Simulation summary

| compound | space group | system | theory | result |
|---|---|---|---|---|
| NaAlO₂ | #33 | - | DFT (r2SCAN) | specific heat c_v at 298 K 0.873 J/(g K) |
| C₆H₈N₄O₆S₂ | #15 | - | r2SCAN+rVV10 | ΔE(VB1–VB2) 0.00 eV |
| Sc₃MgZr₄ | #2 | - | DFT (r2SCAN) | plasma frequency ω_p 2.02 eV; Fermi-surface rms average of v_F 1.82 ×10⁵ m/s; figure of merit ρ_0λ 24.0 ×10⁻¹⁶ Ω m²; minimum plasma frequency 1.72 eV; maximum plasma frequency 2.31 eV; resistivity–mean free path product along the best axis 19.4 ×10⁻¹⁶ Ω m² |
| MgBe₂As₂ | #164 | - | DFT (r2SCAN) | square root of the c-axis mean-square displacement (MSD) of Mg at 298 K 0.105 Å; root-mean-square displacement of magnesium perpendicular to the c axis at 298 K 0.110 Å; square root of the c-axis mean-square displacement (MSD) of Be at 298 K 0.106 Å; root-mean-square displacement of beryllium perpendicular to the c axis at 298 K 0.096 Å; square root of the c-axis mean-square displacement (MSD) of As at 298 K 0.081 Å; root-mean-square displacement of arsenic perpendicular to the c axis at 298 K 0.079 Å |
| Zr₂Pd₂Ag₂InAl | #115 | - | HSE12s+SOC | electronic DOS in a window of about ±0.2 eV centered on the Fermi energy 0.325 states/eV per atom |
| FeAl12 | Im-3 | - | DFT (r2SCAN) | average Bader charge of Fe -2.62 e; average Bader charge of Al 0.22 e |
| BeTe | F-43m | holes | PBEsol on HSE06 bands+SOC | total DOS mass m_d* at room temperature 0.64 m₀; effective density of states (300 K) 1.3 ×10¹⁹ per cm³; calculated Seebeck coefficient S at room temperature and 1 × 10¹⁸ cm⁻³ 380 μV/K; calculated maximum power factor S²σ at room temperature 27 μW/(cm K²); electronic dielectric constant 6.70; static relative permittivity 7.9 |
| WSnS₃Se | #25 | Ga_Sn defect (next to 6 S), doped with 12.5% gallium | hybrid DFT (HSE06) | electronic DOS in a window of about ±0.4 eV centered on the Fermi energy 0.285 states/eV per atom |